First-principles data

r2SCAN+rVV10 gives Fe2P-type barium chloride (BaCl2) a heat capacity at constant volume (50 K) of 31.8 J/(mol K), a heat capacity at constant volume (100 K) of 56.4 J/(mol K), a heat capacity at constant volume (200 K) of 69.3 J/(mol K), a heat capacity at constant volume (298 K) of 72.3 J/(mol K), a heat capacity at constant volume (600 K) of 74.1 J/(mol K) and a heat capacity at constant volume (1000 K) of 74.7 J/(mol K). When BaCl2 (Pnma) is measured, the heat capacity is 75.09 J/(mol K) (297.11 K). PBEsol+DMFT gives LaYIrPd (F-43m) a Sommerfeld parameter γ of 5.364 mJ/(mol K²). r²SCAN gives Y4Pt9Al24 (P-1) an energy above hull (E_hull) of 0.0 meV per atom, an E_coh per atom of 5.15 eV/atom, a total DOS at the Fermi energy of 0.19 per eV per atom, an unrenormalized Sommerfeld coefficient γ_0 of 16.7 mJ/(mol K²), a theoretical density of 7.31 g/cm^3 and a ΔE_f with SOC of -0.990 eV/atom. r2SCAN+rVV10 gives Y6Ir2Te3Se (#12) an energy above hull (E_hull) of 21 meV per atom, an E_coh per atom of 5.73 eV/atom, a total DOS at the Fermi energy of 0.33 per eV per atom, an unrenormalized Sommerfeld coefficient γ_0 of 9.2 mJ/(mol K²), a theoretical density of 7.16 g/cm^3 and a ΔE_f with SOC of -1.431 eV/atom. r²SCAN gives Ga6Al5 (C2/m) an energy above hull (E_hull) of 100 meV per atom, an E_coh per atom of 3.08 eV/atom, a total DOS at the Fermi energy of 0.36 per eV per atom, an unrenormalized Sommerfeld coefficient γ_0 of 9.2 mJ/(mol K²) and a theoretical density of 4.76 g/cm^3. r²SCAN predicts that Sr3Pt2Al2 (#57) has an energy above hull (E_hull) of 44 meV per atom, an E_coh per atom of 4.20 eV/atom, a total DOS at the Fermi energy of 0.50 per eV per atom, an unrenormalized Sommerfeld coefficient γ_0 of 8.26 mJ/(mol K²), a theoretical density of 6.47 g/cm^3 and a ΔE_f with SOC of -0.761 eV/atom. r²SCAN gives Ti2Fe2IrPtGa2 (#115) an energy above hull (E_hull) of 56 meV per atom, an E_coh per atom of 5.26 eV/atom, a total DOS at the Fermi energy of 0.27 per eV per atom, an unrenormalized Sommerfeld coefficient γ_0 of 5.12 mJ/(mol K²), a theoretical density of 11.11 g/cm^3 and a ΔE_f with SOC of -0.603 eV/atom. r²SCAN gives CeAgAu (P-6m2) an energy above hull (E_hull) of 18 meV per atom, an E_coh per atom of 3.96 eV/atom, a total DOS at the Fermi energy of 0.94 per eV per atom, an unrenormalized Sommerfeld coefficient γ_0 of 6.63 mJ/(mol K²), a theoretical density of 10.44 g/cm^3 and a ΔE_f with SOC of -0.549 eV/atom.